compound  symmetry  theory  result
Mo0.5W0.5Te2 on InSe  -  r2SCAN+rVV10  interlayer binding energy 14.20 meV/Å^2; d_int 3.661 Å; interface dipole Δ -0.072 eV
HgSO4  Pmn21  DFT-r2SCAN  vibrational Helmholtz energy A_vib at 50 K 82 meV per atom; vibrational Helmholtz energy A_vib at 100 K 79 meV per atom; vibrational Helmholtz energy A_vib at 200 K 65 meV per atom; vibrational Helmholtz energy A_vib at 298 K 44 meV per atom; vibrational Helmholtz energy A_vib at 600 K -52 meV per atom; vibrational Helmholtz energy A_vib at 1000 K -231 meV per atom
rutile niobium(IV) oxide  -  DFT-r2SCAN  reflectivity at 450 nm 34 %; reflectivity at 550 nm 34 %; reflectivity at 633 nm 35 %; reflectivity at 650 nm 35 %
intermetallic Au4CuSn3  #25  DFT-PBEsol  N(E) within ~0.2 eV of EF 0.344 states/eV per atom